First-principles data

Formula, Symmetry, Functional, Result
C5 Ta1 Zr4, No. 87, r2SCAN+SOC, unit cell volume (Z = 2) 252.0 Å³
Ac1 Ag1 Se1 Te1, No. 166, r2SCAN+rVV10, unit cell volume (hexagonal axes) 747.8 Å³; number of atoms in the cell 24
Al2 Mo1 Nb1 W12, No. 12, r2SCAN+SOC, volume of the conventional unit cell (Z = 2) 507.0 Å³; volume per atom 15.84 Å³
alpha-Bi₂O₃, -, MACE-MPA-0 (machine-learned potential), cell volume (Z = 4) 344.7 Å³; volume per atom 17.23 Å³
Ac2 Ba1 Pd2 Pt1, No. 63, r2SCAN+rVV10, unit cell volume 679.7 Å³; number of formula units Z 4
wurtzite ZnO, -, PBE, cell volume (4 atoms) 49.64 Å³
B6 Be1, No. 225, PBE, unit-cell volume 421.7 Å³; number of formula units Z 8; volume per atom 7.530 Å³
Ga5P3As2, Cm, GFN1-xTB (tight binding), cell volume V 460.4 Å³; number of formula units Z 2
RbPbF3, R-3, HSE06, "volume of the conventional unit cell (hexagonal axes, Z = 6) 672.6 Å³"
S3 Sb4 Se3, No. 12, PBE+D3(BJ), cell volume 500.9 Å³; number of formula units Z 2
Br2 C12 Pr1, No. 25, r2SCAN+rVV10, unit cell volume 213.8 Å³; number of atoms in the cell 15
CaAu6In, Amm2, r2SCAN, volume of the conventional unit cell (16 atoms) 308.6 Å³